First-principles data

Ca2Mg2Cu [R-3m] | DFT (PBEsol) | unit cell volume (hexagonal axes, 15 atoms): 376.2 Å³
AuCuBr2 [P3m1] | PET-OMat-S (machine-learned potential) | unit cell volume: 105.0 Å³ | number of formula units Z: 1 | volume per atom: 26.25 Å³
SrInBi2 [C2/m] | SOGGA11 | unit cell volume (Z = 2): 255.4 Å³ | volume per atom: 31.92 Å³
B2 CoTi [Pm-3m] | DFT (PBE) | unit cell volume: 26.61 Å³ | number of atoms in the cell: 2
CoSnO4 [Pbcn] | r2SCAN+U+rVV10 | unit cell volume (24 atoms): 245.3 Å³
Na2LiVO4 [Pmn2_1] | r2SCAN meta-GGA | unit cell volume (16 atoms): 210.6 Å³
Sr2CuO2Se [P4/mmm] | r2SCAN meta-GGA | unit cell volume: 106.4 Å³ | number of formula units Z: 1
Ca2SiSe4 [Pnma] | r2SCAN meta-GGA | unit cell volume: 794.6 Å³ | number of formula units Z: 4 | volume per atom: 28.38 Å³
YSc2InN4 [P4mm] | DFT (PBEsol) | unit cell volume (8 atoms): 98.95 Å³
Pd2Sn3 [P6_3/mmc] | r2SCAN+D3(BJ) | unit cell volume: 211.6 Å³ | number of atoms in the cell: 10
Ca2PbSnO6 [P2_1/c] | HSE06 hybrid DFT | unit cell volume: 258.5 Å³ | number of formula units Z: 2 | volume per atom: 12.92 Å³
K2PbSnAs2 [P3m1] | DFT-LDA | unit cell volume (6 atoms): 180.6 Å³
TlSnF3 [Cmcm] | r2SCAN+rVV10 | unit cell volume (20 atoms): 387.8 Å³ | volume per atom: 19.39 Å³
Na2MnTe2 [Ibam] | r2SCAN+rVV10 | unit cell volume: 573.6 Å³ | number of atoms in the cell: 20
α-CsCl [Pm-3m] | r2SCAN+D4 | unit cell volume (Z = 1): 70.06 Å³
CuPt-ordered GaAlAs2 [R3m] | SevenNet-l3i5 (machine-learned potential) | unit cell volume (hexagonal axes): 284.8 Å³ | number of formula units Z: 3 | volume per atom: 23.74 Å³
Co2AgSi2 [P4/mbm] | DFT (PBEsol) | unit cell volume: 118.4 Å³ | number of atoms in the cell: 10 | volume per atom: 11.84 Å³
NbSn [I4/mmm] | r2SCAN meta-GGA | unit cell volume: 180.6 Å³ | number of formula units Z: 4
K2CuNbO3Te [P4/nmm] | r2SCAN meta-GGA | unit cell volume (Z = 2): 285.4 Å³
B3 MgS | SCAN | unit cell volume: 180.7 Å³ | number of formula units Z: 4
Sr2Zn3 [P-3m1] | PET-OMat-S (machine-learned potential) | unit cell volume: 151.3 Å³ | number of formula units Z: 1
HfTiS2Se2 [P2/m] | r2SCAN+D3(BJ) | unit cell volume (6 atoms): 132.4 Å³ | volume per atom: 22.07 Å³
Li2ZnSiS4 [I-4] | r2SCAN meta-GGA | unit cell volume (Z = 2): 309.7 Å³
CsNi5SnSe2 [P4/mmm] | DFT (PBE) | unit cell volume (9 atoms): 164.2 Å³ | volume per atom: 18.25 Å³
Zr4O2SbS [P-6m2] | HSE06 hybrid DFT | unit cell volume: 127.3 Å³ | number of formula units Z: 1
HgZnTe2 [P-4m2] | DFT-LDA | unit cell volume: 121.9 Å³ | number of formula units Z: 1 | volume per atom: 30.47 Å³
K2AuBr3Cl [Amm2] | HISS | unit cell volume (Z = 2): 468.7 Å³
InGa5N6 [P31m] | GFN1-xTB (tight binding) | unit cell volume: 162.5 Å³ | number of formula units Z: 1
La2RuRhGe2 [P-4m2] | r2SCAN meta-GGA | unit cell volume: 132.3 Å³ | number of atoms in the cell: 6 | volume per atom: 22.05 Å³
tetragonal zircon BiVO4 [I4_1/amd] | rVV10 | unit cell volume: 355.7 Å³ | number of formula units Z: 4
Ga2AlSbAs2 [P3m1] | DFT (PBEsol) | unit cell volume (Z = 1): 148.8 Å³
In3V3N8 [P-6] | r2SCAN meta-GGA | unit cell volume: 208.0 Å³ | number of formula units Z: 1